DFT results

Crystal, Space group, Case, Functional, Surface energy [J/m²]
BiS2, C2/m, "(001) surface, 13.2 Å film", SevenNet-0 (machine-learned potential), 0.1
AcAlN2, Cmce, (110) surface, r2SCAN+rVV10, 1.5
tetragonal Rb3W2Co4As6(001) surface, I4/mmm, ISPIN = 1, DFT (r2SCAN), 0.4
orthorhombic BaCuN(100) surface, Cmcm, -, r2SCAN+rVV10, 0.7